Computed values

Ba4 Bi4 Mg1 Zn1 [I222] by HSE06 => density 6.322 g/cm³, mean distance to the nearest neighbour 3.121 Å, lattice constant a 7.171 Å, lattice constant b 7.436 Å, lattice constant c 14.53 Å, mean distance from Mg to its 4 nearest neighbours 2.927 Å
Ge1 Mg3 N4 Sr1 [Cm] by r2SCAN => density 4.07 g/cm³, energy above competing phases 66 meV/atom, cohesive energy 4.16 eV/atom
Hf1 Ni1 Sb1 [Pnma] by r2SCAN => density 11.43 g/cm³, energy above competing phases 114 meV/atom, cohesive energy 5.07 eV/atom, states at Fermi level 0.48 per eV per atom
Au1 Ca1 Co1 Ge2 [I-4m2] by PBEsol => density 8.213 g/cm³, mean distance to the nearest neighbour 2.616 Å, lattice constant a 4.138 Å, lattice constant c 10.42 Å, mean distance from Ge to its 5 nearest neighbours 2.479 Å
Cu1 O8 S2 Zn1 [C2/m] by r2SCAN => density 4.00 g/cm³
Fe1 In4 Si5 [P6_3/mmc] by r2SCAN => density 5.51 g/cm³, energy above competing phases 242 meV/atom, cohesive energy 3.60 eV/atom, states at Fermi level 0.35 per eV per atom
LiScHf4Zr15O39 [P1] by r2SCAN => density 6.49 g/cm³, energy above competing phases 37 meV/atom, cohesive energy 7.44 eV/atom
Cl2 O11 Pu2 Te4 [P-1] by r2SCAN => density 5.84 g/cm³
amorphous Al2O3-GeO2 (33.3 mol% GeO2, balance Al2O3) by r2SCAN+rVV10 (remark: a learned potential made the glass) => density 3.57 g/cm³
Cu4 Mo1 O5 [P4/nmm] by r2SCAN => density 5.27 g/cm³, energy above competing phases 130 meV/atom, cohesive energy 4.56 eV/atom, states at Fermi level 0.37 per eV per atom
amorphous Co60Hf19Nb16Si5 by r2SCAN (remark: a learned potential made the glass) => density 10.3 g/cm³
Si8C3F22 [C2] by rev-vdW-DF2 => density 2.19 g/cm³, energy above competing phases 69 meV/atom
1T-IrTe2 by rev-vdW-DF2 => density 10.08 g/cm³, energy above competing phases 25 meV/atom, states at Fermi level 0.61 per eV per atom [experiment: density = 10.3 g/cm³ (X-ray density)]
As11 Si2 [P2/m] by r2SCAN+rVV10 => density 4.77 g/cm³, energy above competing phases 20 meV/atom, cohesive energy 3.36 eV/atom
In1 Nb1 O3 [C2/m] by r2SCAN => density 5.29 g/cm³, energy above competing phases 53 meV/atom, cohesive energy 5.77 eV/atom
B1 Mn6 Si2 [P-62m] by r2SCAN => density 6.12 g/cm³, energy above competing phases 38 meV/atom, cohesive energy 4.19 eV/atom, states at Fermi level 0.44 per eV per atom
SrCoO2 [Fdd2] by r2SCAN+U => density 5.30 g/cm³
Cs4 Ir1 O4 [C2/m] by r2SCAN => density 5.85 g/cm³, energy above competing phases -72 meV/atom, cohesive energy 3.70 eV/atom
amorphous Al2O3-Lu2O3-MgO-La2O3 (molar ratio 64.5:12.7:18.2:4.5) by r2SCAN+rVV10 (remark: a learned potential made the glass) => density 4.327 g/cm³, Young's modulus 130.201 GPa, mean coordination of the cations 4.824, mean bond length 1.951 Å, formation energy -3.303 eV/atom
Ru4 Si1 Ti3 [P4/mmm] by r2SCAN => density 8.63 g/cm³, energy above competing phases 23 meV/atom, cohesive energy 6.37 eV/atom, states at Fermi level 0.10 per eV per atom
Al1 N1 S2 Ti1 [Cm] by r2SCAN+rVV10 => density 3.26 g/cm³, energy above competing phases 66 meV/atom, cohesive energy 5.44 eV/atom, states at Fermi level 0.06 per eV per atom
La3Cu2Ga4 [C2/m] by r2SCAN => density 6.71 g/cm³
Ba2 Cr1 K1 Nb1 O9 Re1 [P3m1] by r2SCAN => density 6.87 g/cm³, energy above competing phases 38 meV/atom, cohesive energy 5.84 eV/atom, states at Fermi level 0.19 per eV per atom
Cu1 La1 O2 [Pa-3] by r2SCAN+U => density 6.57 g/cm³, energy above competing phases 151 meV/atom
Br4 Na1 Sb1 [C2/c] by r2SCAN+rVV10 => density 4.04 g/cm³, energy above competing phases 19 meV/atom, cohesive energy 2.65 eV/atom
Cs1 Hf6 Se2 Te2 [P4mm] by r2SCAN+rVV10 => density 8.91 g/cm³, energy above competing phases 41 meV/atom, cohesive energy 5.59 eV/atom, states at Fermi level 0.43 per eV per atom
La1 Mg2 Y2 [Cmcm] by r2SCAN => density 4.00 g/cm³
tetrarooseveltite (BiAsO4) by r2SCAN+rVV10 => density 7.67 g/cm³, energy above competing phases -147 meV/atom, cohesive energy 4.30 eV/atom [experiment: density = 7.64 g/cm³ (tetrarooseveltite, scheelite type, from X-ray cell)]
Mo1 N8 Ti7 [Fm-3m] by PBEsol => density 6.03 g/cm³, energy above competing phases 26 meV/atom, states at Fermi level 0.41 per eV per atom
amorphous Fe65Nb19B16 by r2SCAN (remark: a learned potential made the glass) => density 7.705 g/cm³, mean coordination 12.229, mean bond length 2.576 Å, formation energy 0.045 eV/atom
amorphous Se46As24Sb21Ge9 by r2SCAN+rVV10 (remark: a learned potential made the glass) => density 4.858 g/cm³, Young's modulus 20.394 GPa, mean coordination 2.677, mean bond length 2.537 Å, formation energy -0.090 eV/atom
Ba1 Li2 Sn1 Te4 [I-42m] by LDA => density 5.21 g/cm³, energy above competing phases 33 meV/atom